Calculated properties

Q: What does DFT (r2SCAN) give for interstitial H next to interstitial H in zinc-blende SiGe [F-43m] (an ordered alloy)?
A: The binding energy (positive if they attract) (H_i(-1) + H_i(+1) → H_i–H_i(0)) is 1.76 eV.

Q: What does hybrid DFT (HSE06) give for the vacancy–C complex (Vac_Al–C_Al) in alpha-alumina (remark: v_Al can rearrange into a lower defect)?
A: The binding energy (positive if they attract) (Fermi level at mid-gap) is 2.41 eV and the binding energy (positive if they attract) (between neutral defects) is 5.23 eV.

Task: estimate the DFT (r2SCAN) result for the Li–Ge complex (Li_Ga–Ge_Ga) in alpha-gallium nitride.
Answer: binding energy (positive if they attract) (Ge_Ga(+1) + Li_Ga(0) → Ge_Ga–Li_Ga(+1)) 0.32 eV, binding energy (positive if they attract) (Ge_Ga(+1) + Li_Ga(-1) → Ge_Ga–Li_Ga(0)) 0.65 eV and binding energy (positive if they attract) (Ge_Ga(+1) + Li_Ga(-2) → Ge_Ga–Li_Ga(-1)) 1.02 eV

Task: estimate the hybrid DFT (HSE06) result for N on O's site next to a vacancy of O in rutile GeO2 [P42/mnm] (remark: N_O–v_O(+4) may not be converged).
Answer: binding energy (positive if they attract) (N_O(+2) + v_O(+2) → N_O–v_O(+4)) 0.19 eV

Task: estimate the hybrid DFT (HSE06) result for the vacancy–Ga complex (Vac_C–Ga_Si) in 4H-silicon carbide.
Answer: binding energy (positive if they attract) (Ga_Si(-1) + v_C(+2) → Ga_Si–v_C(+1)) 1.91 eV, binding energy (positive if they attract) (Ga_Si(-1) + v_C(+1) → Ga_Si–v_C(0)) 1.50 eV and binding energy (positive if they attract) (Ga_Si(-1) + v_C(0) → Ga_Si–v_C(-1)) 0.79 eV

Task: estimate the hybrid DFT (HSE06) result for the vacancy–P complex (Vac_W–P_Se) in 2H-tungsten diselenide [P63/mmc] (remark: P_Se–v_W(0) can rearrange into a lower defect; P_Se–v_W can rearrange into a lower defect).
Answer: binding energy (positive if they attract) (between neutral defects) 0.84 eV

Task: estimate the PBE0 result for the P–C complex (P_Si–C_Si) in β-silicon nitride.
Answer: binding energy (positive if they attract) (C_Si(0) + P_Si(+1) → C_Si–P_Si(+1)) 0.35 eV, binding energy (positive if they attract) (C_Si(-1) + P_Si(+1) → C_Si–P_Si(0)) 1.60 eV, binding energy (positive if they attract) (C_Si(0) + P_Si(-1) → C_Si–P_Si(-1)) 1.50 eV and binding energy (positive if they attract) (C_Si(-2) + P_Si(-1) → C_Si–P_Si(-3)) 0.86 eV

Task: estimate the DFT (r2SCAN) result for the Nb–F complex (Nb_Hf–F_O) in m-hafnium oxide.
Answer: binding energy (positive if they attract) (F_O(+1) + Nb_Hf(+1) → F_O–Nb_Hf(+2)) -0.32 eV, binding energy (positive if they attract) (F_O(+1) + Nb_Hf(0) → F_O–Nb_Hf(+1)) 0.02 eV and binding energy (positive if they attract) (F_O(+1) + Nb_Hf(-1) → F_O–Nb_Hf(0)) 0.42 eV

Q: What does hybrid DFT (HSE06) give for the Li–C complex (Li_i–C_O) in low quartz (silica) (remark: the host may rearrange around C_O–Li_i(+3); C_O–Li_i(+3) may not be converged)?
A: The binding energy (positive if they attract) (Fermi level at the valence band's top) is -1.68 eV.

Q: What does DFT (r2SCAN) give for the Mg–F complex (Mg_Zn–F_O) in monoclinic IGZO [P2/m] (ordered alloy)?
A: The binding energy (positive if they attract) (F_O(+1) + Mg_Zn(0) → F_O–Mg_Zn(+1)) is 0.07 eV.

Q: What does DFT (r2SCAN) give for the O–C complex (O_N–C_N) in zinc-blende boron nitride?
A: The binding energy (positive if they attract) (C_N(0) + O_N(+1) → C_N–O_N(+1)) is 0.18 eV and the binding energy (positive if they attract) (C_N(-1) + O_N(+1) → C_N–O_N(0)) is 0.84 eV.

Q: What does DFT (r2SCAN) give for the vacancy–Be complex (Vac_Sb–Be_Ga) in zinc-blende gallium antimonide [F-43m] (remark: the host may rearrange around Be_Ga–v_Sb(-2); v_Sb(-1) can rearrange into a lower defect; v_Sb can rearrange into a lower defect)?
A: The binding energy (positive if they attract) (Be_Ga(-1) + v_Sb(-1) → Be_Ga–v_Sb(-2)) is 0.11 eV.

Q: What does DFT (r2SCAN) give for the Si–Al complex (Si_In–Al_In) in bixbyite indium oxide [Ia-3]?
A: The binding energy (positive if they attract) (Al_In(+1) + Si_In(+1) → Al_In–Si_In(+2)) is 0.38 eV and the binding energy (positive if they attract) (Al_In(0) + Si_In(+1) → Al_In–Si_In(+1)) is 0.06 eV.

Q: What does PBE0 give for the Zr–Ge complex (Zr_Al–Ge_Al) in wurtzite aluminum nitride [P63mc] (remark: the host may rearrange around Ge_Al–Zr_Al(-2))?
A: The binding energy (positive if they attract) (Ge_Al(-1) + Zr_Al(-1) → Ge_Al–Zr_Al(-2)) is 1.28 eV.

Task: estimate the DFT (r2SCAN) result for the vacancy–Mg complex (Vac_Sc–Mg_Sc) in cubic scandium oxide [Ia-3] (remark: Mg_Sc–v_Sc(-4) may not be converged).
Answer: binding energy (positive if they attract) (Mg_Sc(-1) + v_Sc(-3) → Mg_Sc–v_Sc(-4)) -0.82 eV